Simulation summary

Compound  Space group  Method  Rms displacement at 298 K (O, c) [Å]  Rms displacement at 298 K (O, perpendicular to c) [Å]
ScSnNbO6  P42nm  r2SCAN meta-GGA  0.068  0.078